First-principles data

[r²SCAN] CaMg6Zn6 in Immm: heat of formation = -0.15 eV per atom
[HSE] AgMoO2(PO4) in P21/c: calculated direct band gap = 3.36 eV, calculated Eg^SOC = 3.30 eV